Calculated properties

When Cs2BrClF2 (P4/mmm) is calculated with DFT-HSE06, the computed VBM–CBM gap is 4.28 eV.

We ran DFT-PBEsol on orthorhombic MoB (Cmcm) (lattice fixed to that of NbB) and found that its computed VBM–CBM gap is 0.00 eV. When unstrained MoB (β, Cmcm) is measured, the band gap is 0 eV (metallic, no gap).

When LiScGe (P63mc) is calculated with DFT-r2SCAN, the computed VBM–CBM gap is 0.00 eV.

When tetragonal TiNi (P4/nmm) is calculated with revPBE, the computed VBM–CBM gap is 0.00 eV. Experiment gives TiNi (phase not stated) a band gap of 0 eV (metallic, no gap).